Simulation summary

crystal	space group	method	result	experiment
trigonal VHfCAs	#164	r²SCAN	E_hull 53 meV per atom; cohesive energy Ec 6.21 eV/atom; electronic DOS g(EF) 0.25 per eV per atom; bare Sommerfeld coefficient 2.32 mJ/(mol K²); density ρ 9.59 g/cc; formation energy E_f calculated with spin–orbit coupling (SOC) -0.832 eV/atom	-
rhombohedral Mo9Rb2S11	#167	r²SCAN	E_hull 20 meV per atom; cohesive energy Ec 4.77 eV/atom; electronic DOS g(EF) 0.46 per eV per atom; bare Sommerfeld coefficient 23.8 mJ/(mol K²); density ρ 4.98 g/cc	-
tetragonal Pt4Pd5Fe4	#87	r²SCAN	E_hull 14 meV per atom; cohesive energy Ec 4.99 eV/atom; electronic DOS g(EF) 0.52 per eV per atom; bare Sommerfeld coefficient 15.9 mJ/(mol K²); density ρ 13.62 g/cc; formation energy E_f calculated with spin–orbit coupling (SOC) -0.217 eV/atom	-
hexagonal VNbCP	#186	r²SCAN	E_hull 49 meV per atom; cohesive energy Ec 6.33 eV/atom; electronic DOS g(EF) 0.40 per eV per atom; bare Sommerfeld coefficient 3.76 mJ/(mol K²); density ρ 6.28 g/cc	-
GaAlSn	P21/m	r²SCAN	E_hull 157 meV per atom; cohesive energy Ec 3.07 eV/atom; electronic DOS g(EF) 0.40 per eV per atom; bare Sommerfeld coefficient 2.85 mJ/(mol K²); density ρ 5.66 g/cc; formation energy E_f calculated with spin–orbit coupling (SOC) 0.157 eV/atom	-
hexagonal Au3Y7	#186	r²SCAN	E_hull 41 meV per atom; cohesive energy Ec 4.51 eV/atom; electronic DOS g(EF) 0.88 per eV per atom; bare Sommerfeld coefficient 20.8 mJ/(mol K²); density ρ 7.14 g/cc; formation energy E_f calculated with spin–orbit coupling (SOC) -0.634 eV/atom	-
SrCoIn4	Cmcm	r²SCAN	E_hull 91 meV per atom; cohesive energy Ec 2.93 eV/atom; electronic DOS g(EF) 0.45 per eV per atom; bare Sommerfeld coefficient 6.30 mJ/(mol K²); density ρ 6.98 g/cc	-
monoclinic Cu3PdZr4	#8	r²SCAN	E_hull 30 meV per atom; cohesive energy Ec 5.09 eV/atom; electronic DOS g(EF) 0.71 per eV per atom; bare Sommerfeld coefficient 13.36 mJ/(mol K²); density ρ 7.72 g/cc	-
cubic Fe2CuSe4	#227	r²SCAN	E_hull 70 meV per atom; cohesive energy Ec 3.62 eV/atom; electronic DOS g(EF) 0.69 per eV per atom; bare Sommerfeld coefficient 11.41 mJ/(mol K²); density ρ 5.95 g/cc	-
tetragonal GaZnFe2	#123	r²SCAN	E_hull 22 meV per atom; cohesive energy Ec 3.48 eV/atom; electronic DOS g(EF) 0.52 per eV per atom; bare Sommerfeld coefficient 4.88 mJ/(mol K²); density ρ 8.02 g/cc	-
monoclinic Zn2AuSr2	#12	r²SCAN	E_hull 26 meV per atom; cohesive energy Ec 2.44 eV/atom; electronic DOS g(EF) 0.58 per eV per atom; bare Sommerfeld coefficient 6.85 mJ/(mol K²); density ρ 6.07 g/cc; formation energy E_f calculated with spin–orbit coupling (SOC) -0.458 eV/atom	-
tetragonal ZnRhGe	#129	r²SCAN	E_hull 121 meV per atom; cohesive energy Ec 3.90 eV/atom; electronic DOS g(EF) 0.33 per eV per atom; bare Sommerfeld coefficient 2.37 mJ/(mol K²); density ρ 9.02 g/cc	-
orthorhombic ZnIrCa2	#38	r²SCAN	E_hull 46 meV per atom; cohesive energy Ec 3.57 eV/atom; electronic DOS g(EF) 0.39 per eV per atom; bare Sommerfeld coefficient 3.68 mJ/(mol K²); density ρ 5.89 g/cc; formation energy E_f calculated with spin–orbit coupling (SOC) -0.359 eV/atom	-
tetragonal Ir2RuMg2Sc5	#127	r²SCAN	E_hull 116 meV per atom; cohesive energy Ec 4.96 eV/atom; electronic DOS g(EF) 0.92 per eV per atom; bare Sommerfeld coefficient 21.7 mJ/(mol K²); density ρ 6.25 g/cc; formation energy E_f calculated with spin–orbit coupling (SOC) -0.536 eV/atom	-
Ba2Au6GaSi	Fm-3m	r²SCAN	E_hull 92 meV per atom; cohesive energy Ec 3.74 eV/atom; electronic DOS g(EF) 0.25 per eV per atom; bare Sommerfeld coefficient 5.9 mJ/(mol K²); density ρ 10.44 g/cc; formation energy E_f calculated with spin–orbit coupling (SOC) -0.513 eV/atom	-
orthorhombic RhSbO4	#65	r²SCAN	E_hull 34 meV per atom; cohesive energy Ec 4.50 eV/atom; electronic DOS g(EF) 0.06 per eV per atom; bare Sommerfeld coefficient 0.78 mJ/(mol K²); density ρ 7.18 g/cc; formation energy E_f calculated with spin–orbit coupling (SOC) -1.267 eV/atom	-
ZrCuAuIn	F-43m	r²SCAN	E_hull 88 meV per atom; cohesive energy Ec 4.23 eV/atom; electronic DOS g(EF) 0.33 per eV per atom; bare Sommerfeld coefficient 3.12 mJ/(mol K²); density ρ 10.76 g/cc; formation energy E_f calculated with spin–orbit coupling (SOC) -0.393 eV/atom	-
cubic MgSc3S	#221	r²SCAN	E_hull 74 meV per atom; cohesive energy Ec 4.14 eV/atom; electronic DOS g(EF) 0.59 per eV per atom; bare Sommerfeld coefficient 6.90 mJ/(mol K²); density ρ 2.75 g/cc	-
monoclinic CoZrSc3	#12	r²SCAN	E_hull 61 meV per atom; cohesive energy Ec 4.58 eV/atom; electronic DOS g(EF) 0.95 per eV per atom; bare Sommerfeld coefficient 11.20 mJ/(mol K²); density ρ 4.56 g/cc	-
URh2Ge2	I4/mmm	r²SCAN	E_hull 0.0 meV per atom; cohesive energy Ec 5.55 eV/atom; electronic DOS g(EF) 0.71 per eV per atom; bare Sommerfeld coefficient 8.40 mJ/(mol K²); density ρ 11.06 g/cc; formation energy E_f calculated with spin–orbit coupling (SOC) -0.722 eV/atom	URh2Ge2 (phase not stated): Sommerfeld coefficient 305 mJ/(mol K²)
orthorhombic Mn4Hf3P4	#71	r²SCAN	E_hull 76 meV per atom; cohesive energy Ec 5.05 eV/atom; electronic DOS g(EF) 0.55 per eV per atom; bare Sommerfeld coefficient 14.3 mJ/(mol K²); density ρ 9.34 g/cc; formation energy E_f calculated with spin–orbit coupling (SOC) -0.911 eV/atom	-
orthorhombic Au6TiSc5	#71	r²SCAN	E_hull 37 meV per atom; cohesive energy Ec 4.55 eV/atom; electronic DOS g(EF) 0.68 per eV per atom; bare Sommerfeld coefficient 19.1 mJ/(mol K²); density ρ 10.56 g/cc; formation energy E_f calculated with spin–orbit coupling (SOC) -0.807 eV/atom	-
cubic Cu7Cr	#225	r²SCAN	E_hull 88 meV per atom; cohesive energy Ec 3.76 eV/atom; electronic DOS g(EF) 0.33 per eV per atom; bare Sommerfeld coefficient 6.32 mJ/(mol K²); density ρ 8.63 g/cc	-
orthorhombic ZnZrMg2	#47	r²SCAN	E_hull 80 meV per atom; cohesive energy Ec 2.73 eV/atom; electronic DOS g(EF) 0.46 per eV per atom; bare Sommerfeld coefficient 4.32 mJ/(mol K²); density ρ 4.34 g/cc	-